First-principles data

With r2SCAN+rVV10, we obtain for a γ′-Cu3Al(100)/bcc Ta(110) stack a work of separation of 4.23 J/m2, a shortest interfacial contact distance of 2.68 angstrom and a ΔΦ (Cu3Al relative to Ta) of -0.0221 eV.
With r2SCAN, we obtain for Al2Cu4ZrHf (P-6m2) a density of states at the Fermi level of 0.33 per eV per atom.
With r2SCAN+U, we obtain for Ni15Te12O34Cl10 (P-1) an energy above the hull (EAH) of 5 meV/atom, a D_calc of 5.16 g/cc and an E_form (SOC) of -1.173 eV atom⁻¹.
Calculations on IrRuCa2Si2 (P-4m2) with r2SCAN yield a density of states at the Fermi level of 0.45 per eV per atom.
With r2SCAN, we obtain for Sc2Mn3Ru (P63/mmc) a worst-axis ρ_0λ of 33.5 ×10⁻¹⁶ Ω m².
Calculations on Y4SbAs2P (P2/m) with r2SCAN+rVV10 yield a formation energy per atom of -1.70 eV atom⁻¹.
Calculations on Mg7NiO8 (P4/nmm) with r2SCAN+U yield a total magnetic moment per atom of 0.00 μB/atom.
With r2SCAN, we obtain for Al4CuPtSr2 (Amm2) an elastic stiffness constant C11 of 123 GPa, an elastic stiffness constant C12 of 43.6 GPa, an elastic stiffness constant C13 of 28.5 GPa, an elastic stiffness constant C22 of 140 GPa, an elastic stiffness constant C23 of 28.3 GPa and an elastic stiffness constant C33 of 84.3 GPa.